{"compound": "ZnBe₃Fe₂", "space_group": "R-3m", "method": "PBE", "cell volume (hexagonal axes) [Å³]": 176.6, "number of atoms in the cell": 18}
{"compound": "Co2TiIn", "space_group": "Fm-3m", "method": "r²SCAN", "unit cell volume [Å³]": 224.6, "number of formula units Z": 4}
{"compound": "Co₃Ir₃Mo₂", "space_group": "Amm2", "method": "PBEsol", "unit-cell volume [Å³]": 206.3, "number of formula units Z": 2, "volume per atom [Å³]": 12.89}
{"compound": "TaAg2Ga3", "space_group": "P4mm", "method": "HSE06", "unit-cell volume [Å³]": 103.5, "number of atoms in the cell": 6}
{"compound": "Al₅Cu₂CoRu", "space_group": "Imm2", "method": "PBEsol", "unit cell volume (Z = 2) [Å³]": 278.3}
{"compound": "CrCS", "space_group": "Pmn2₁", "method": "PET-MAD-S 1.6 (machine-learned potential)", "cell volume V [Å³]": 66.47, "number of formula units Z": 2, "volume per atom [Å³]": 11.08}
{"compound": "Al₅NiTi", "space_group": "Cm", "method": "EAM (force field)", "unit-cell volume (Z = 2) [Å³]": 225.1}
{"compound": "Al₄ZrBaGe₄", "space_group": "P2/m", "method": "vdW-DF-C09", "cell volume V (10 atoms) [Å³]": 216.4}
{"compound": "Heusler InNi₂U", "method": "r²SCAN", "unit cell volume [Å³]": 273.6, "number of atoms in the cell": 16, "volume per atom [Å³]": 17.10}
{"compound": "NiPtCu₄Fe₂", "space_group": "Amm2", "method": "PBEsol", "unit cell volume (16 atoms) [Å³]": 190.1}
{"compound": "Pt₃TiSc₂", "space_group": "P4/mmm", "method": "r²SCAN+rVV10", "cell volume (Z = 1) [Å³]": 101.8}
{"compound": "NbNiSi", "space_group": "F-43m", "method": "LAK", "volume of the unit cell (Z = 4) [Å³]": 187.0}
{"compound": "Pd₆SiGe₂", "space_group": "P-6", "method": "MACE-MPA-0 (machine-learned potential)", "cell volume V [Å³]": 136.8, "number of atoms in the cell": 9}
{"compound": "VCo", "space_group": "Pm-3m", "method": "r²SCAN", "cell volume [Å³]": 24.10, "number of formula units Z": 1}
{"compound": "Zn₇Mg₂₄CaTe₃₂", "space_group": "P-43m", "method": "HSEsol", "cell volume V [Å³]": 2065, "number of atoms in the cell": 64, "volume per atom [Å³]": 32.27}
{"compound": "Cu₂MgBaSi₂", "space_group": "P-3m1", "method": "r²SCAN", "conventional cell volume (6 atoms) [Å³]": 117.2}
{"compound": "Mn2FeWO6", "space_group": "P1", "method": "r²SCAN+U", "volume of the conventional unit cell [Å³]": 114.0, "number of atoms in the cell": 10}
{"compound": "RuCu₃O₄", "space_group": "Pnnm", "method": "r²SCAN", "unit cell volume (Z = 2) [Å³]": 186.1, "volume per atom [Å³]": 11.63}
{"compound": "Ni3Cl5Br", "space_group": "Cm", "method": "vdW-DF2", "unit cell volume [Å³]": 411.7, "number of atoms in the cell": 18}
{"compound": "niobium oxide dibromide", "space_group": "C2", "method": "HSE06+D3", "unit cell volume (16 atoms) [Å³]": 374.5}
{"compound": "Ni₃Mn₂", "space_group": "R-3m", "method": "PET-OMat-S (machine-learned potential)", "cell volume (hexagonal axes) [Å³]": 161.2, "number of atoms in the cell": 15}
{"compound": "Bi₂IrLiO₆", "space_group": "R3", "method": "PBEsol", "cell volume (hexagonal axes) [Å³]": 374.9, "number of atoms in the cell": 30}
{"compound": "Si₂Sb₂O", "space_group": "Cmc2₁", "method": "PBEsol", "volume of the conventional unit cell [Å³]": 465.6, "number of formula units Z": 4, "volume per atom [Å³]": 23.28}
{"compound": "Al₇PtF₂₄", "space_group": "P-1", "method": "r²SCAN0", "unit cell volume [Å³]": 344.6, "number of atoms in the cell": 32}